{"formula": "Sr4Rh2CuZn", "sg": "P-6m2", "xc": "r²SCAN+rVV10", "lightness in the CIE L*a*b* color space": 75, "CIELAB a*": -3, "b*": 3, "C* (CIELAB color)": 5}
{"formula": "BaCa₃Cu", "sg": "Pm3̄m, no. 221", "xc": "r2SCAN meta-GGA", "lightness in the CIE L*a*b* color space": 78, "CIELAB a*": 0.00, "b*": -4, "C* (CIELAB color)": 4}
{"formula": "MgZr₄Pd", "sg": "P4/mmm, no. 123", "xc": "r2SCAN meta-GGA", "lightness in the CIE L*a*b* color space": 82, "CIELAB a*": 1, "b*": 1, "C* (CIELAB color)": 2}
{"formula": "Mg₆Ag₂Zn", "sg": "Immm, no. 71", "xc": "r2SCAN meta-GGA", "lightness in the CIE L*a*b* color space": 94, "CIELAB a*": -1, "b*": 0.00, "C* (CIELAB color)": 1}
{"formula": "CoPd₂Cu", "sg": "R3̄m, no. 166", "xc": "r2SCAN meta-GGA", "lightness in the CIE L*a*b* color space": 85, "CIELAB a*": -1, "b*": 2, "C* (CIELAB color)": 2}
{"formula": "perovskite-type NdRh₃B", "xc": "r2SCAN meta-GGA", "lightness in the CIE L*a*b* color space": 78, "CIELAB a*": 1, "b*": -4, "C* (CIELAB color)": 4}
{"formula": "Mg₂Au₄InSn", "sg": "R3̄m, no. 166", "xc": "r2SCAN meta-GGA", "lightness in the CIE L*a*b* color space": 92, "CIELAB a*": 0.00, "b*": -1, "C* (CIELAB color)": 1}
{"formula": "CaMgGa3", "sg": "Cmcm", "xc": "r2SCAN meta-GGA", "lightness in the CIE L*a*b* color space": 75, "CIELAB a*": 7, "b*": 0.00, "C* (CIELAB color)": 7}
{"formula": "Y₂Ru₃RhSi₄", "sg": "P4̄m2, no. 115", "xc": "r2SCAN meta-GGA", "lightness in the CIE L*a*b* color space": 75, "CIELAB a*": -4, "b*": 6, "C* (CIELAB color)": 7}
{"formula": "BaSrPd10", "sg": "Pmmm", "xc": "r2SCAN meta-GGA", "lightness in the CIE L*a*b* color space": 80, "CIELAB a*": 3, "b*": 1, "C* (CIELAB color)": 3}
{"formula": "CoNi₂Zn", "sg": "Pmmm, no. 47", "xc": "r2SCAN meta-GGA", "lightness in the CIE L*a*b* color space": 83, "CIELAB a*": 4, "b*": 3, "C* (CIELAB color)": 5}
{"formula": "ZnSbN", "sg": "Cm, no. 8", "xc": "r²SCAN+rVV10", "lightness in the CIE L*a*b* color space": 66, "CIELAB a*": 6, "b*": 6, "C* (CIELAB color)": 8}
{"formula": "Y₂Sc₃S₇", "sg": "C2/m, no. 12", "xc": "r2SCAN meta-GGA", "lightness in the CIE L*a*b* color space": 51, "CIELAB a*": -2, "b*": -9, "C* (CIELAB color)": 9}
{"formula": "Ca₈RhAu₂", "sg": "C2/m, no. 12", "xc": "r2SCAN meta-GGA", "lightness in the CIE L*a*b* color space": 81, "CIELAB a*": -3, "b*": 5, "C* (CIELAB color)": 6}
{"formula": "Ti₃NiRh₂GaAl₂", "sg": "Amm2, no. 38", "xc": "r2SCAN meta-GGA", "lightness in the CIE L*a*b* color space": 79, "CIELAB a*": 1, "b*": -1, "C* (CIELAB color)": 2}
{"formula": "Hf₃Pd₂Zn₃", "sg": "P6̄2m, no. 189", "xc": "r2SCAN meta-GGA", "lightness in the CIE L*a*b* color space": 80, "CIELAB a*": 4, "b*": 3, "C* (CIELAB color)": 5}
{"formula": "Ba2In17", "sg": "R-3m", "xc": "r2SCAN meta-GGA", "lightness in the CIE L*a*b* color space": 92, "CIELAB a*": 0.00, "b*": -1, "C* (CIELAB color)": 1}
{"formula": "Ti₂SiN", "sg": "P6₃/mmc, no. 194", "xc": "r2SCAN meta-GGA", "lightness in the CIE L*a*b* color space": 77, "CIELAB a*": -3, "b*": 1, "C* (CIELAB color)": 3}
{"formula": "MgPdZn₂", "sg": "I4/mmm, no. 139", "xc": "r2SCAN meta-GGA", "lightness in the CIE L*a*b* color space": 83, "CIELAB a*": 1, "b*": -1, "C* (CIELAB color)": 2}
{"formula": "Ti₃Pd₁₂Al", "sg": "P4/mmm, no. 123", "xc": "r2SCAN meta-GGA", "lightness in the CIE L*a*b* color space": 85, "CIELAB a*": 2, "b*": 4, "C* (CIELAB color)": 5}
{"formula": "SrAgIn₅", "sg": "P4/mmm, no. 123", "xc": "r2SCAN meta-GGA", "lightness in the CIE L*a*b* color space": 90, "CIELAB a*": 0.00, "b*": 3, "C* (CIELAB color)": 3}
{"formula": "La3Ag2Al", "sg": "P4/mmm", "xc": "r2SCAN meta-GGA", "lightness in the CIE L*a*b* color space": 79, "CIELAB a*": 1, "b*": 3, "C* (CIELAB color)": 4}
{"formula": "Sc3O2N", "sg": "Immm", "xc": "r2SCAN meta-GGA", "lightness in the CIE L*a*b* color space": 92, "CIELAB a*": -4, "b*": 21, "C* (CIELAB color)": 22}
{"formula": "SrLa₂Rh₄As₄", "sg": "Pmmm, no. 47", "xc": "r2SCAN meta-GGA", "lightness in the CIE L*a*b* color space": 74, "CIELAB a*": 0.00, "b*": 3, "C* (CIELAB color)": 3}
{"formula": "Ca₂Ni₃Zn₂", "sg": "C2/m, no. 12", "xc": "r2SCAN meta-GGA", "lightness in the CIE L*a*b* color space": 81, "CIELAB a*": 0.00, "b*": 2, "C* (CIELAB color)": 2}
{"formula": "Mg₄Pd₂AgAu", "sg": "R3̄m, no. 166", "xc": "r2SCAN meta-GGA", "lightness in the CIE L*a*b* color space": 85, "CIELAB a*": 9, "b*": 0.00, "C* (CIELAB color)": 9}
{"formula": "LaTh₃Bi₄", "sg": "Cmmm, no. 65", "xc": "r²SCAN+rVV10", "lightness in the CIE L*a*b* color space": 66, "CIELAB a*": -2, "b*": -7, "C* (CIELAB color)": 8}
{"formula": "Sc₄NiAg₃", "sg": "P4/mmm, no. 123", "xc": "r2SCAN meta-GGA", "lightness in the CIE L*a*b* color space": 66, "CIELAB a*": 6, "b*": 0.00, "C* (CIELAB color)": 6}
{"formula": "Y2NiSe", "sg": "Cmcm", "xc": "r2SCAN meta-GGA", "lightness in the CIE L*a*b* color space": 71, "CIELAB a*": 1, "b*": 8, "C* (CIELAB color)": 8}
{"formula": "Rh₂CuZn₈", "sg": "Immm, no. 71", "xc": "r2SCAN meta-GGA", "lightness in the CIE L*a*b* color space": 82, "CIELAB a*": 0.00, "b*": 8, "C* (CIELAB color)": 8}
{"formula": "Mg₃Au₂Al₇", "sg": "R3̄m, no. 166", "xc": "r2SCAN meta-GGA", "lightness in the CIE L*a*b* color space": 91, "CIELAB a*": -1, "b*": -1, "C* (CIELAB color)": 1}
{"formula": "TiNiPdCu", "sg": "I4̄m2, no. 119", "xc": "r2SCAN meta-GGA", "lightness in the CIE L*a*b* color space": 80, "CIELAB a*": 0.00, "b*": 1, "C* (CIELAB color)": 1}